DFT results

derived from harmonic phonons (r2SCAN+U, with PBEsol+U's Born charges) run on Cr3O4 (I41/amd) finished: harmonic heat capacity per volume at 298 K by r2SCAN+U = 2.94 MJ/(m³·K)